| Crystal | Space group | System | Method | Remark | Result |
|---|---|---|---|---|---|
| Ca2NF | Fd-3m | electrons | HSE06 + SOC | - | Seebeck coefficient at 600 K (doping 1e+18 per cm³) -481 μV/K; Seebeck coefficient at 600 K (doping 1e+19 per cm³) -286 μV/K; Seebeck coefficient at 600 K (doping 1e+20 per cm³) -116 μV/K |
| orthorhombic SrYCuTeS<sub>2</sub> | Cmcm, orthorhombic | hole transport | r2SCAN + SOC | The undoped crystal's own electrons and holes change the coefficient by 10 μV/K or more up to 10¹⁸ per cm³ at 900 K, and the second set's often at heavier doping and lower temperature too. Those values hang on the gap, and on giving electrons and holes the same relaxation time. r2SCAN usually makes a gap too narrow. HSE06 gives these bands a gap of 1.42 eV | Seebeck coefficient at 600 K (doping 1e+18 per cm³) 593 μV/K; Seebeck coefficient at 600 K (doping 1e+19 per cm³) 395 μV/K; Seebeck coefficient at 600 K (doping 1e+20 per cm³) 198 μV/K; Seebeck coefficient at 600 K (doping 1e+21 per cm³) 44 μV/K |
| fluorite cadmium(II) fluoride | Fm-3m, cubic | hole transport | HSE06 + SOC | - | Seebeck coefficient at 600 K (doping 1e+18 per cm³) 870 μV/K; Seebeck coefficient at 600 K (doping 1e+19 per cm³) 672 μV/K; Seebeck coefficient at 600 K (doping 1e+20 per cm³) 474 μV/K; Seebeck coefficient at 600 K (doping 1e+21 per cm³) 277 μV/K |
| trigonal K<sub>2</sub>SnAs<sub>2</sub>S<sub>6</sub> | P-3, trigonal | hole transport | r2SCAN + SOC | - | Seebeck coefficient at 600 K (doping 1e+18 per cm³) 766 μV/K; Seebeck coefficient at 600 K (doping 1e+19 per cm³) 567 μV/K; Seebeck coefficient at 600 K (doping 1e+20 per cm³) 369 μV/K; Seebeck coefficient at 600 K (doping 1e+21 per cm³) 170 μV/K |
| C-type lutetium pyrosilicate | - | hole transport | r2SCAN + SOC | - | Seebeck coefficient at 600 K (doping 1e+18 per cm³) 825 μV/K; Seebeck coefficient at 600 K (doping 1e+19 per cm³) 626 μV/K; Seebeck coefficient at 600 K (doping 1e+20 per cm³) 429 μV/K; Seebeck coefficient at 600 K (doping 1e+21 per cm³) 236 μV/K |
| monoclinic CaSn(PO<sub>4</sub>)<sub>2</sub> | C2/m, monoclinic | electron transport | HSE06 + SOC | - | Seebeck coefficient at 600 K (doping 1e+18 per cm³) -535 μV/K; Seebeck coefficient at 600 K (doping 1e+19 per cm³) -338 μV/K; Seebeck coefficient at 600 K (doping 1e+20 per cm³) -158 μV/K; Seebeck coefficient at 600 K (doping 1e+21 per cm³) -57 μV/K |
| orthorhombic Na<sub>3</sub>BeAlSi<sub>2</sub>O<sub>8</sub> | P2<sub>1</sub>2<sub>1</sub>2, orthorhombic | hole transport | r2SCAN + SOC | - | Seebeck coefficient at 600 K (doping 1e+18 per cm³) 822 μV/K; Seebeck coefficient at 600 K (doping 1e+19 per cm³) 623 μV/K; Seebeck coefficient at 600 K (doping 1e+20 per cm³) 424 μV/K; Seebeck coefficient at 600 K (doping 1e+21 per cm³) 220 μV/K |
| rhombohedral MgSb<sub>2</sub>Te<sub>4</sub> | R-3m, rhombohedral | hole transport | r2SCAN + SOC | The undoped crystal's own electrons and holes change the coefficient by 10 μV/K or more up to 10¹⁸ per cm³ at 600 K and up to 10¹⁹ at 900 K, and the second set's often at heavier doping and lower temperature too. Those values, of which some even have their sign reversed, hang on the gap, and on giving electrons and holes the same relaxation time. r2SCAN usually makes a gap too narrow. HSE06 gives these bands a gap of 0.48 eV | Seebeck coefficient at 600 K (doping 1e+18 per cm³) 205 μV/K; Seebeck coefficient at 600 K (doping 1e+19 per cm³) 276 μV/K; Seebeck coefficient at 600 K (doping 1e+20 per cm³) 133 μV/K; Seebeck coefficient at 600 K (doping 1e+21 per cm³) 118 μV/K |
| hexagonal Ta<sub>3</sub>AlC<sub>2</sub> | P6<sub>3</sub>/mmc, hexagonal | hole transport | r2SCAN + SOC | The undoped crystal's own electrons and holes change the coefficient by 10 μV/K or more up to 10²⁰ per cm³ at 300 K, up to 10²¹ at 600 K and up to 10²¹ at 900 K, and the second set's often at heavier doping and lower temperature too. Those values, of which some even have their sign reversed, hang on the overlap, and on giving electrons and holes the same relaxation time. r2SCAN can close a real gap. HSE06 gives these bands no gap | Seebeck coefficient at 600 K (doping 1e+18 per cm³) -14 μV/K; Seebeck coefficient at 600 K (doping 1e+19 per cm³) -13 μV/K; Seebeck coefficient at 600 K (doping 1e+21 per cm³) 69 μV/K |
| orthorhombic ZnBeS<sub>2</sub> | Pmc2<sub>1</sub>, orthorhombic | hole transport | HSE06 + SOC | - | Seebeck coefficient at 600 K (doping 1e+18 per cm³) 583 μV/K; Seebeck coefficient at 600 K (doping 1e+19 per cm³) 386 μV/K; Seebeck coefficient at 600 K (doping 1e+20 per cm³) 204 μV/K; Seebeck coefficient at 600 K (doping 1e+21 per cm³) 94 μV/K |
| alpha-silver gallium oxide | - | electron transport | r2SCAN + SOC | The undoped crystal's own electrons and holes change the coefficient by 10 μV/K or more up to 10¹⁸ per cm³ at 900 K, and the second set's often at heavier doping and lower temperature too. Those values hang on the gap, and on giving electrons and holes the same relaxation time. r2SCAN usually makes a gap too narrow. HSE06 gives these bands a gap of 2.01 eV | Seebeck coefficient at 600 K (doping 1e+18 per cm³) -458 μV/K; Seebeck coefficient at 600 K (doping 1e+19 per cm³) -265 μV/K; Seebeck coefficient at 600 K (doping 1e+20 per cm³) -102 μV/K |
| huntite-type yttrium gallium borate | - | hole transport | HSE06 + SOC | - | Seebeck coefficient at 600 K (doping 1e+18 per cm³) 788 μV/K; Seebeck coefficient at 600 K (doping 1e+19 per cm³) 589 μV/K; Seebeck coefficient at 600 K (doping 1e+20 per cm³) 390 μV/K; Seebeck coefficient at 600 K (doping 1e+21 per cm³) 187 μV/K |